{"compound": "Bi3Ba4KO", "space_group": "I4/mcm", "method": "r²SCAN+rVV10 shifted to the HSE06 gap", "no(589 nm)": 4.02, "RI at 589 nm (along c)": 3.29}
{"compound": "KLi2YCl6", "space_group": "R3", "method": "HSE", "computed lowest direct bandgap [eV]": 6.63, "computed band gap with SOC [eV]": 6.61}
{"compound": "germanium oxide", "space_group": "P42/mnm", "system": "interstitial Sb (Sb_i) diffusion, rutile, q=+5", "method": "r²SCAN", "[0 1 0] migration barrier [eV]": 2.48, "activation barrier for migration along the (0 0 1) plane (upper bound) [eV]": 2.69, "Em (3D, upper bound) [eV]": 3.30}
{"compound": "magnesium orthovanadate", "space_group": "Cmce", "experimental value": "optical gap = 3.85 eV (fundamental absorption boundary, optical absorption)", "method": "HSE", "computed E_gap [eV]": 4.96}
{"compound": "Al2NbTa2", "space_group": "P4/mbm", "method": "r²SCAN", "D(EF) with spin-orbit interaction [per eV per atom]": 0.33, "spin-orbit-corrected cohesive energy E_coh [eV atom⁻¹]": 5.98}
{"compound": "Zn3Au2Ba3", "space_group": "Cmcm", "method": "r²SCAN", "average Ba Bader charge [e]": 1.19, "average Au Bader charge [e]": -1.22, "average Zn Bader charge [e]": -0.38}
{"compound": "AuBa2As", "space_group": "Fm-3m", "method": "r²SCAN+rVV10", "average phonon frequency of the Ba atoms [cm-1]": 76, "average phonon frequency of the Au atoms [cm-1]": 46, "average phonon frequency of the As atoms [cm-1]": 108}
{"compound": "InLuF4", "space_group": "C2/c", "method": "PET-MAD-S 1.6 (machine-learned potential)", "bulk modulus [GPa]": 16}
{"compound": "NbTiMg2N4", "space_group": "P2/m", "method": "r²SCAN", "magnitude of e²qQ/h at the Nb site [MHz]": 16.6, "max. NQR freq. (Nb) [MHz]": 2.60}
{"compound": "UHg2Cs2Br6", "space_group": "C2/m", "method": "HSE", "computed lowest direct bandgap [eV]": 2.57}
{"compound": "Au8MnTiSc2", "space_group": "I4/mmm", "method": "GGA-PBEsol", "net magnetic moment μ [μB per atom]": 0.35}
{"compound": "Zn3Pt", "space_group": "I4/mmm", "system": "Ag_Pt defect, substitution level 1/9", "method": "r²SCAN+SOC", "electronic density of states near the Fermi level (within about 0.4 eV) [states/eV per atom]": 0.206}
{"compound": "GaLiN", "space_group": "P-3m1", "method": "r²SCAN", "net magnetic moment μ [μB per atom]": 0.00}
{"compound": "Zn3AuSc", "space_group": "Imm2", "method": "r²SCAN", "R(450 nm) [%]": 57, "R(550 nm) [%]": 53, "R(633 nm) [%]": 57, "R(650 nm) [%]": 57}
{"compound": "lanthanum copper oxysulfide", "space_group": "P4/nmm", "experimental value": "density = 6.14 g/cm³ (measured density)", "method": "r²SCAN", "ΔE_hull [meV/atom]": 0.0, "cohesive energy [eV atom⁻¹]": 5.67, "theoretical density [g/cm^3]": 6.15}
{"compound": "VEuSrO2Br2", "space_group": "I4mm", "method": "r²SCAN+U", "ΔE_hull [meV/atom]": 102, "theoretical density [g/cm^3]": 5.75}
{"compound": "Zr2Co0.25Ir0.75", "space_group": "I4/mcm", "system": "random alloy", "method": "r²SCAN", "avg. NN spacing (Zr–Co) [Å]": 2.75, "avg. NN spacing (Zr–Ir) [Å]": 2.80, "average first-neighbour Co–Co interatomic distance [Å]": 2.79, "avg. NN spacing (Co–Ir) [Å]": 2.83, "average first-neighbour Ir–Ir interatomic distance [Å]": 2.89}
{"compound": "OsMgO4", "space_group": "Cmmm", "method": "r²SCAN", "me* (DOS) [m_e]": 11, "CB effective density of states at 300 K [per cm³]": 9.3e+20, "energy distance from the lowest conduction band to the next [eV]": 0.28, "effective mass of holes [m_e]": 1.5, "effective hole mass for density of states calculations [m_e]": 8.3, "valence band effective density of states Nv at 300 K [per cm³]": 6e+20}
{"compound": "BaMgF4", "space_group": "Cmc21", "method": "r²SCAN", "powder d_eff [pm/V]": 0.04, "largest nonlinear optical coefficient d with fundamental and second harmonic polarised in the same direction [pm/V]": 0.07, "Miller coefficient [pm/V]": 0.021}
{"compound": "ordered Ga0.25Al0.75As", "space_group": "P-43m", "method": "r²SCAN", "Debye sound velocity [km s⁻¹]": 3.67, "fastest elastic wave speed in any crystal direction [km s⁻¹]": 6.11, "slowest speed of sound in any crystal direction [km s⁻¹]": 2.76, "acoustic impedance Z (polycrystal) [MRayl]": 23.5, "Cahill–Watson–Pohl κL,min at T = 300 K [W m⁻¹ K⁻¹]": 0.77}
{"compound": "BiInCl4", "space_group": "C2/c", "method": "r²SCAN shifted to the HSE06 gap + SOC", "refractive index at 589 nm normal to the ab plane": 2.16, "index of refraction for b-polarized light (589 nm)": 2.22, "refractive index n along [100] at λ = 589 nm": 2.35}
{"compound": "Cu6PtNi", "space_group": "P4/mmm", "method": "r²SCAN", "volume-specific absorption cross-section σ_abs/V of a small sphere in H₂O (400–700 nm) [μm²/μm³]": 19, "volume-specific absorption cross-section σ_abs/V of a small sphere in H₂O (700–1350 nm) [μm²/μm³]": 4.2}
{"compound": "amorphous As-Te-Ge (40 at.% Te and 20 at.% Ge, balance As)", "method": "r²SCAN+rVV10", "remark": "a learned potential made the glass", "mass per unit volume [g/cm^3]": 5.18}
{"compound": "hexagonal gallium(II) sulfide", "system": "v_S defect, growth conditions giving the lowest defect formation energy", "method": "r²SCAN+rVV10 with HSE06 band edges", "remark": "further charges may be stable", "defect formation energy at the valence band maximum (q = 0) [eV]": 1.60, "defect formation energy at the valence band maximum (q = -1) [eV]": 3.29, "defect formation energy at the valence band maximum (q = -2) [eV]": 5.44}
{"compound": "NaAlPH", "space_group": "P3m1", "system": "(0001) surface", "method": "r²SCAN", "remark": "may be polar", "specific surface energy [J m⁻²]": 1.18}
{"compound": "Sn3RhIr2Mg3", "space_group": "P-62m", "method": "PET-OMAD-S (machine-learned potential)", "E_form [eV atom⁻¹]": -0.42}
{"compound": "Bi2Sr6AsI3", "space_group": "C2/m", "method": "r²SCAN+rVV10", "average Sr Bader charge [e]": 1.44, "average Bi Bader charge [e]": -1.96, "average As Bader charge [e]": -2.05, "average I Bader charge [e]": -0.88}
{"compound": "Ta2Ba3S8", "space_group": "P2/m", "method": "r²SCAN + SOC", "remark": "The undoped crystal's own electrons and holes change the coefficient by 10 μV/K or more up to 10¹⁸ per cm³ at 900 K, and the second set's often at heavier doping and lower temperature too. Those values hang on the gap, and on giving electrons and holes the same relaxation time. r2SCAN usually makes a gap too narrow. HSE06 gives these bands a gap of 1.36 eV", "S_undoped(600 K) with DOS scattering [μV K⁻¹]": -596, "S_undoped(900 K) with DOS scattering [μV K⁻¹]": -431}
{"compound": "HgCu2SiTe2S2", "space_group": "C2", "system": "calculated at 300 K", "method": "r²SCAN", "lattice thermal conductivity [W m⁻¹ K⁻¹]": 1.3, "isotopically pure lattice thermal conductivity [W m⁻¹ K⁻¹]": 1.3, "polycrystalline lattice thermal conductivity (100 nm grain size) [W m⁻¹ K⁻¹]": 0.78, "phonon thermal diffusivity Dph [mm²/s]": 0.76, "CV [MJ/(m³ K)]": 1.65, "specific-heat-weighted anharmonic phonon linewidth in percent of frequency": 3.4}
{"compound": "SnBa2GeN", "space_group": "P21/m", "method": "r²SCAN+rVV10", "N_5d(EF) of Ba in states/(eV·Ba atom)": 0.34, "N_5s(EF) of Sn in states/(eV·Sn atom)": 0.019, "N_5p(EF) of Sn in states/(eV·Sn atom)": 0.31, "N_4s(EF) of Ge in states/(eV·Ge atom)": 0.035, "N_4p(EF) of Ge in states/(eV·Ge atom)": 0.24, "N_2p(EF) of N in states/(eV·N atom)": 0.14}
{"compound": "CuNi6Ge", "space_group": "P-6m2", "method": "r²SCAN", "net magnetic moment μ [μB per atom]": 0.30}
{"compound": "In4Bi3S10", "space_group": "P-1", "system": "P_S defect, 2i site at (0.37, 0.52, 0.9), under the growth conditions most favorable for the defect", "method": "r²SCAN with HSE06 band edges", "defect formation energy at the valence band maximum (q = +3) [eV]": -0.88, "defect formation energy at the valence band maximum (q = +2) [eV]": 0.29, "defect formation energy at the valence band maximum (q = +1) [eV]": 0.50, "defect formation energy at the valence band maximum (q = -1) [eV]": 1.30}